{"compound": "monoclinic NiNbO2F2", "space_group": "C2/c, no. 15", "method": "PBE+U", "cell volume V [Å³]": 319.9, "number of atoms in the cell": 24}
{"compound": "tetragonal Zn2SiS4", "space_group": "I-42m, no. 121", "method": "r²SCAN", "cell volume V [Å³]": 289.5, "number of atoms in the cell": 14}
{"compound": "rhombohedral BaPb2P2", "space_group": "R-3m, no. 166", "method": "r²SCAN", "cell volume V (hexagonal axes, Z = 3) [Å³]": 470.1}
{"compound": "cubic NbCoNiAl", "space_group": "F-43m, no. 216", "method": "HSE06", "remark": "doubtful", "cell volume V (Z = 4) [Å³]": 214.3}
{"compound": "SrNi5Sb2", "space_group": "Immm", "method": "r²SCAN", "cell volume V [Å³]": 266.7, "number of atoms in the cell": 16}
{"compound": "monoclinic ZnC4H4S4", "space_group": "C2, no. 5", "method": "PET-MAD-S 1.6 (machine-learned potential)", "cell volume V [Å³]": 434.1, "number of atoms in the cell": 26}
{"compound": "orthorhombic TiSi", "space_group": "Cmmm, no. 65", "method": "LDA", "cell volume V (Z = 2) [Å³]": 55.34}
{"compound": "LaNi2N4", "space_group": "I41/a", "method": "r²SCAN", "cell volume V [Å³]": 324.1, "number of formula units Z": 4}
{"compound": "monoclinic Mg2LiInSe4", "space_group": "Cm, no. 8", "method": "MACE-MPA-0 (machine-learned potential)", "cell volume V (Z = 2) [Å³]": 435.3, "volume per atom [Å³]": 27.21}
{"compound": "monoclinic MgV2O6", "space_group": "C2/c, no. 15", "method": "r2SCAN+U", "cell volume V [Å³]": 568.8, "number of formula units Z": 4}
{"compound": "Co2(PO4)(OH)", "space_group": "Pnnm", "method": "r2SCAN+U", "cell volume V (36 atoms) [Å³]": 404.6}
{"compound": "orthorhombic ZnSc2In", "space_group": "Pmmm, no. 47", "method": "r²SCAN", "cell volume V (Z = 1) [Å³]": 81.34, "volume per atom [Å³]": 20.34}